PBEsol+DMFT run on Fe3GaN (Cmcm), (001) plane strained biaxially by +1.5% finished: maximum long-time d-shell magnetic moment in the paramagnetic phase = 1.761 μ_B, largest instantaneous d-shell moment m_inst = 2.316 μ_B, quasiparticle mass enhancement = 3.752
HSE06 hybrid DFT run on C (carbon) (Fd-3m), S–C defect pair (S_C–C_i) finished: pairing energy (energy cost of separating the pair) for p-type limit, E_F = E_v = -0.07 eV
r2SCAN meta-GGA run on Pd2PtSb (F-43m) finished: shortest Pd–Pd distance = 2.77 Å, d_NN(Pd–Pt) = 2.77 Å, d_NN(Pd–Sb) = 2.77 Å
HSE06 hybrid DFT run on Fe2GaVO6 (R3) finished: calculated lowest direct bandgap = 2.09 eV, D_calc = 5.45 g/cm³
rev-vdW-DF2 run on FeCo5Ga2 (I4/mmm) finished: total magnetic moment per atom = 1.11 μ_B/atom
r2SCAN meta-GGA run on CaAu2Ga (R-3m) finished: real part of the dielectric function at 633 nm = -11, imaginary part of the dielectric function at 633 nm = 6.8
r2SCAN meta-GGA run on LaGa2 (I41/amd) finished: C_abs/V of a small sphere in water (400–700 nm) = 14 μm²/μm³, C_abs/V of a small sphere in water (700–1350 nm) = 6.6 μm²/μm³
r2SCAN meta-GGA run on LuInO3(11-20) slab (R-3) finished: surface energy γ = 1.46 J m-2
GFN1-xTB (tight binding) run on ordered Ge0.75Si0.25 (P21/m) finished: calculated energy gap between occupied and unoccupied states = 0.051 eV
r2SCAN meta-GGA run on Re3As7 (Im-3m) finished: Bader volume averaged over Re sites = 15.5 Å^3, Bader volume averaged over As sites = 17.6 Å^3
r2SCAN meta-GGA run on BaY2PdO5 (P4/mbm) finished: F_vib including zero-point energy at 50 K = 53 meV atom⁻¹, F_vib including zero-point energy at 100 K = 51 meV atom⁻¹, F_vib including zero-point energy at 200 K = 39 meV atom⁻¹, F_vib including zero-point energy at 298 K = 18 meV atom⁻¹, F_vib including zero-point energy at 600 K = -85 meV atom⁻¹, F_vib including zero-point energy at 1000 K = -278 meV atom⁻¹
r²SCAN + SOC run on Cs2Pt (caesium platinide) (P63/mmc), hole transport (remark: The undoped crystal's own electrons and holes change the coefficient by 10 μV/K or more up to 10¹⁸ per cm³ at 900 K, and the second set's often at heavier doping and lower temperature too. Those values hang on the gap, and on giving electrons and holes the same relaxation time. HSE06 gives these bands a gap of 2.17 eV; The holes are so heavy that they may hop rather than move in bands, which the calculation assumes) finished: maximum power factor per unit relaxation time (PF/τ) at room temperature = 13 ×10¹⁰ W/(m K² s), maximum power factor per unit relaxation time (PF/τ) at 600 K = 14 ×10¹⁰ W/(m K² s), maximum power factor per unit relaxation time (PF/τ) at 900 K = 13 ×10¹⁰ W/(m K² s)
HSE06 hybrid DFT run on Ba2V5O9 (P4/mmm) finished: max. abs. magnetic moment per V atom (within atomic spheres) = 1.41 μ_B
DFT (PBEsol) run on MgZn5S4Se2 (P3m1) finished: ΔE_f = -0.84 eV atom⁻¹
r2SCAN meta-GGA run on Sr3ZnRhO6 (R-3c), Rh 3d core level, reference: rhodium, in space group 225 finished: initial-state shift = 0.75 eV
r2SCAN meta-GGA run on WIrZn (P4/nmm) finished: W 5d PDOS at E_F (states/eV/W atom) = 0.49, Ir 5d PDOS at E_F (states/eV/Ir atom) = 0.24, Zn 3d PDOS at E_F (states/eV/Zn atom) = 0.005